{"compound": "PtAuTe3", "space_group": "P21/m", "system": "Te 3d core level, reference: NiTe2, in space group 164", "method": "r2SCAN", "core-level binding energy referenced to the Fermi level [eV]": 572.58, "core-electron binding energy shift (ΔCEBE) [eV]": -0.04, "initial-state contribution to the core-level shift [eV]": -0.19, "BE shift due to core-hole screening [eV]": 0.15}
{"compound": "γ-Nb4N3", "system": "inner-shell 1s electrons of N atoms, reference: TiN, in space group 225", "method": "r2SCAN", "core-level binding energy referenced to the Fermi level [eV]": 397.55, "core-electron binding energy shift (ΔCEBE) [eV]": 0.38, "initial-state contribution to the core-level shift [eV]": 0.36, "BE shift due to core-hole screening [eV]": 0.02}
{"compound": "BaCaAl", "space_group": "I4mm", "system": "inner-shell 3d electrons of Ba atoms, reference: barium, in space group 229", "method": "r2SCAN", "core-level binding energy referenced to the Fermi level [eV]": 780.07, "core-electron binding energy shift (ΔCEBE) [eV]": -0.43, "initial-state contribution to the core-level shift [eV]": -0.49, "BE shift due to core-hole screening [eV]": 0.06}
{"compound": "CaFe2Si2", "space_group": "I4/mmm", "system": "inner-shell 2p3/2 electrons of Si atoms", "method": "HSE06", "core-level binding energy referenced to the Fermi level [eV]": 98.39}
{"compound": "Ni2NbAl", "space_group": "Fm-3m", "system": "inner-shell 2p electrons of Al atoms, reference: aluminium, in space group 225", "method": "r2SCAN", "core-level binding energy referenced to the Fermi level [eV]": 72.16, "core-electron binding energy shift (ΔCEBE) [eV]": -0.54, "initial-state contribution to the core-level shift [eV]": -0.95, "BE shift due to core-hole screening [eV]": 0.42}
{"compound": "Sc10RuAg3", "space_group": "P63/mmc", "system": "inner-shell 3d electrons of Ag atoms, reference: silver, in space group 225", "method": "r2SCAN", "core-level binding energy referenced to the Fermi level [eV]": 368.70, "core-electron binding energy shift (ΔCEBE) [eV]": 0.40, "initial-state contribution to the core-level shift [eV]": 0.77, "BE shift due to core-hole screening [eV]": -0.37}
{"compound": "YWGe3", "space_group": "P63/mmc", "system": "inner-shell 3d electrons of Y atoms, reference: yttrium, in space group 194", "method": "r2SCAN", "core-level binding energy referenced to the Fermi level [eV]": 157.35, "core-electron binding energy shift (ΔCEBE) [eV]": 1.55, "initial-state contribution to the core-level shift [eV]": 1.39, "BE shift due to core-hole screening [eV]": 0.16}
{"compound": "YTi2Al20", "space_group": "Fd-3m", "system": "inner-shell 3d5/2 electrons of Y atoms", "method": "HSE06", "core-level binding energy referenced to the Fermi level [eV]": 155.53}
{"compound": "Hf3Ge2", "space_group": "P4/mbm", "system": "Hf 4f core level, reference: hafnium, in space group 194", "method": "r2SCAN", "core-level binding energy referenced to the Fermi level [eV]": 14.11, "core-electron binding energy shift (ΔCEBE) [eV]": -0.09, "initial-state contribution to the core-level shift [eV]": -0.13, "BE shift due to core-hole screening [eV]": 0.04}
{"compound": "Ti5Si4", "space_group": "Pnma", "system": "inner-shell 2p electrons of Ti atoms, reference: titanium, in space group 194", "method": "r2SCAN", "core-level binding energy referenced to the Fermi level [eV]": 453.68, "core-electron binding energy shift (ΔCEBE) [eV]": -0.12, "initial-state contribution to the core-level shift [eV]": -0.22, "BE shift due to core-hole screening [eV]": 0.10}
{"compound": "Ti2Ge3Si", "space_group": "Pmma", "system": "Ge 3d core level, reference: germanium, in space group 227", "method": "r2SCAN", "core-level binding energy referenced to the Fermi level [eV]": 29.18, "core-electron binding energy shift (ΔCEBE) [eV]": -0.18, "initial-state contribution to the core-level shift [eV]": 0.08, "BE shift due to core-hole screening [eV]": -0.27}
{"compound": "Mn2Co21B6", "space_group": "Fm-3m", "system": "inner-shell 2p electrons of Co atoms, reference: CoTe2, in space group 164", "method": "r2SCAN", "core-level binding energy referenced to the Fermi level [eV]": 778.28, "core-electron binding energy shift (ΔCEBE) [eV]": 0.22, "initial-state contribution to the core-level shift [eV]": 0.75, "BE shift due to core-hole screening [eV]": -0.52}
{"compound": "HfPtSi", "space_group": "Pnma", "system": "inner-shell 4f electrons of Hf atoms, reference: hafnium, in space group 194", "method": "r2SCAN", "core-level binding energy referenced to the Fermi level [eV]": 14.76, "core-electron binding energy shift (ΔCEBE) [eV]": 0.56, "initial-state contribution to the core-level shift [eV]": 0.34, "BE shift due to core-hole screening [eV]": 0.22}
{"compound": "Rh2Zn11", "space_group": "I-43m", "system": "inner-shell 3d electrons of Rh atoms, reference: rhodium, in space group 225", "method": "r2SCAN", "core-level binding energy referenced to the Fermi level [eV]": 306.63, "core-electron binding energy shift (ΔCEBE) [eV]": -0.57, "initial-state contribution to the core-level shift [eV]": -0.86, "BE shift due to core-hole screening [eV]": 0.28}
{"compound": "Ti3Pt", "space_group": "Pm-3n", "system": "inner-shell 4f electrons of Pt atoms, reference: platinum, in space group 225", "method": "r2SCAN", "core-level binding energy referenced to the Fermi level [eV]": 72.31, "core-electron binding energy shift (ΔCEBE) [eV]": 1.24, "initial-state contribution to the core-level shift [eV]": 0.70, "BE shift due to core-hole screening [eV]": 0.54}
{"compound": "Hf5Si4", "space_group": "P41212", "system": "inner-shell 4f electrons of Hf atoms, reference: hafnium, in space group 194", "method": "r2SCAN", "core-level binding energy referenced to the Fermi level [eV]": 13.87, "core-electron binding energy shift (ΔCEBE) [eV]": -0.33, "initial-state contribution to the core-level shift [eV]": -0.44, "BE shift due to core-hole screening [eV]": 0.11}
{"compound": "A15 Mo3Al", "system": "inner-shell 2p electrons of Al atoms, reference: aluminium, in space group 225", "method": "r2SCAN", "core-level binding energy referenced to the Fermi level [eV]": 71.61, "core-electron binding energy shift (ΔCEBE) [eV]": -1.09, "initial-state contribution to the core-level shift [eV]": -1.52, "BE shift due to core-hole screening [eV]": 0.42}
{"compound": "Ir5Sn7", "space_group": "I4mm", "system": "inner-shell 4f electrons of Ir atoms, reference: iridium, in space group 225", "method": "r2SCAN", "core-level binding energy referenced to the Fermi level [eV]": 59.93, "core-electron binding energy shift (ΔCEBE) [eV]": -0.87, "initial-state contribution to the core-level shift [eV]": -1.15, "BE shift due to core-hole screening [eV]": 0.28}